Simulation summary

At the r2SCAN+D3(BJ) level, NbS6Sn2 [R-3] shows a unit-cell volume (hexagonal axes, Z = 3) of 607.8 Å³. At the PET-OMAD-S (machine-learned potential) level, Ba2BiI [R-3m] shows a volume of the conventional unit cell (hexagonal axes) of 540.3 Å³ and a number of formula units Z of 3. According to DFT-PBEsol, KSrCO3F [P-6m2] has a volume of the unit cell of 110.9 Å³ and a number of atoms in the cell of 7. At the SevenNet-l3i5 (machine-learned potential) level, Al4CoFeIr4Ni2Zr4 [I-42m] shows a unit cell volume (32 atoms) of 488.8 Å³ and a volume per atom of 15.28 Å³. According to DFT-HSE06, Al2Be6O9 [P-31m] has a unit cell volume (Z = 2) of 253.6 Å³. At the DFT (LDA) level, Al2TaTi [Cmmm] shows a volume of the conventional unit cell (8 atoms) of 125.0 Å³. At the optB86b-vdW level, F7SnTl [R3] shows a cell volume (hexagonal axes) of 380.2 Å³, a number of atoms in the cell of 27 and a volume per atom of 14.08 Å³. According to DFT-PBEsol, GaInN2 [P3m1] has a cell volume V of 53.42 Å³, a number of atoms in the cell of 4 and a volume per atom of 13.35 Å³. According to r2SCAN+rVV10, CrNaTe2 [P-3m1] has a volume of the unit cell (Z = 1) of 103.5 Å³. According to DFT-r2SCAN, C10HfTa4Ti3V2 [Pm] has a conventional cell volume of 210.9 Å³, a number of formula units Z of 1 and a volume per atom of 10.54 Å³. According to DFT-r2SCAN, RuZn5 [Cmmm] has a cell volume V (Z = 2) of 164.0 Å³. According to r2SCAN+D3(BJ), Bi2Se2Te [R3m] has a unit cell volume (hexagonal axes, 15 atoms) of 462.7 Å³ and a volume per atom of 30.85 Å³. According to r2SCAN-L, Ra2TlTaO6 [Fm-3m] has a conventional cell volume (Z = 4) of 623.1 Å³. According to DFT-r2SCAN, Ge2Pd [Cmce] has a conventional cell volume of 417.6 Å³ and a number of atoms in the cell of 24. At the DFT-r2SCAN level, Ga2Pd9Ta [P4/mmm] shows a volume of the unit cell (12 atoms) of 178.3 Å³. At the SevenNet-0 (machine-learned potential) level, CrO6RuTl [P312] shows a cell volume (9 atoms) of 110.9 Å³ and a volume per atom of 12.32 Å³. According to PET-OMat-S (machine-learned potential), Al2As3In4P3 [P3m1] has a cell volume (Z = 1) of 311.2 Å³. According to SCAN+rVV10, MgSc6Sn [P-6m2] has a unit cell volume (Z = 1) of 185.4 Å³. At the MACE-MPA-0+D3(BJ) (machine-learned potential) level, AlBN2 [Amm2] shows a unit cell volume of 251.3 Å³, a number of atoms in the cell of 24 and a volume per atom of 10.47 Å³. According to DFT-PBEsol, BaCdSr3Zn [Amm2] has a volume of the conventional unit cell of 457.0 Å³ and a number of formula units Z of 2. At the DFT-PBEsol level, LaCuSi [P63/mmc] shows a conventional cell volume (Z = 2) of 124.3 Å³ and a volume per atom of 20.71 Å³. At the DFT-PBEsol level, RbNaCdSnCl6 [R3] shows a volume of the unit cell (hexagonal axes, 30 atoms) of 844.7 Å³. According to DFT (LDA), Fe2Ti3Zn [P4/mmm] has a unit-cell volume of 76.95 Å³ and a number of atoms in the cell of 6. At the PET-OMat-S (machine-learned potential) level, As2BIn [P-4m2] shows a unit cell volume of 83.55 Å³ and a number of formula units Z of 1.